With DFT-HSE06, we obtain for AgAlS2 in P-4m2 a unit cell volume of 85.41 Å³ and a number of formula units Z of 1.
Calculations on Li4Co3Ti3O16Te2 in Cm, no. 8 with r2SCAN+U yield a unit cell volume of 613.2 Å³ and a number of atoms in the cell of 56.
Calculations on Ba2Ru2ZnSb4 (barium ruthenium zinc antimonide) in P2/m, no. 10 with DFT-r2SCAN yield a unit cell volume of 485.3 Å³ and a number of atoms in the cell of 18.
Calculations on Zn3S2Se in Imm2, no. 44 with PET-OMat-S (machine-learned potential) yield a unit cell volume of 255.4 Å³ and a number of atoms in the cell of 12.
With DFT-r2SCAN, we obtain for AgPd2S3 (silver palladium sulfide) in P-3m1, no. 164 a unit cell volume (Z = 2) of 221.0 Å³.
With r2SCAN+D4, we obtain for Si3Br7 in P-1, no. 2 a unit cell volume of 618.8 Å³ and a number of formula units Z of 2.
With DFT-r2SCAN, we obtain for TiRu7 intermetallic in Fm-3m, no. 225 a unit cell volume of 441.9 Å³, a number of formula units Z of 4 and a volume per atom of 13.81 Å³.
Calculations on Sc4SiTeSe2 in P2/m, no. 10 with DFT-r2SCAN yield a unit cell volume of 174.3 Å³ and a number of atoms in the cell of 8.
Calculations on half-Heusler SnIrMn with vdW-DF3-opt2 yield a unit cell volume of 227.0 Å³ and a number of atoms in the cell of 12.
With DFT-r2SCAN, we obtain for Ga2AlB2Sb5 in R3m a unit cell volume (hexagonal axes, 30 atoms) of 737.1 Å³ and a volume per atom of 24.57 Å³.
Calculations on TaTiSi in P3212 with DFT-r2SCAN yield a unit cell volume of 143.1 Å³ and a number of atoms in the cell of 9.
With DFT-PBEsol, we obtain for AuAgHg2 intermetallic in Pmm2, no. 25 a unit cell volume (4 atoms) of 75.10 Å³.
With r2SCAN+rVV10, we obtain for Y8P3I8 in P2/m, no. 10 a unit cell volume of 604.2 Å³, a number of atoms in the cell of 19 and a volume per atom of 31.80 Å³.
Calculations on Ba2P2Se6 in R-3, no. 148 with r2SCAN+rVV10 yield a unit cell volume (hexagonal axes) of 846.3 Å³ and a number of atoms in the cell of 30.
With DFT-r2SCAN, we obtain for Tb2Mo2C3 (terbium molybdenum carbide) in C2/m, no. 12 a unit cell volume of 209.0 Å³, a number of formula units Z of 2 and a volume per atom of 14.93 Å³.
With r2SCAN+rVV10, we obtain for CsLuHf2O6 (cesium lutetium hafnium oxide) in Cmcm, no. 63 a unit cell volume of 692.0 Å³ and a number of atoms in the cell of 40.
With DFT-r2SCAN, we obtain for AlLaBa3GeO8 in P2_1/m, no. 11 a unit cell volume (28 atoms) of 449.1 Å³.
Calculations on YbLuAu2 intermetallic in Fm-3m, no. 225 with DFT-PBE yield a unit cell volume (Z = 4) of 361.9 Å³.
Calculations on CdZn2O3 (cadmium zinc oxide) in Cm, no. 8 with PET-OMat-S (machine-learned potential) yield a unit cell volume of 332.2 Å³, a number of formula units Z of 4 and a volume per atom of 13.84 Å³.
Calculations on SbH in Ama2, no. 40 with vdW-DF2 (remark: doubtful: it relaxed to a cell whose proportions differ from the given one's by over 8%) yield a unit cell volume (Z = 4) of 200.8 Å³.
With r2SCAN+SOC, we obtain for CrAs2 (chromium arsenide) in C2/m, no. 12 a unit cell volume (12 atoms) of 181.2 Å³.
Calculations on Cu5Al4 intermetallic in I4/mmm, no. 139 with DFT-r2SCAN yield a unit cell volume (18 atoms) of 231.5 Å³.
Calculations on CsLiNp2Te4 (cesium lithium neptunium telluride) in Cmcm, no. 63 with r2SCAN+rVV10 yield a unit cell volume (32 atoms) of 1142 Å³.
Calculations on CsAgAlF6 (cesium silver aluminum fluoride) in C2, no. 5 with DFT-PBEsol yield a unit cell volume of 330.6 Å³ and a number of atoms in the cell of 18.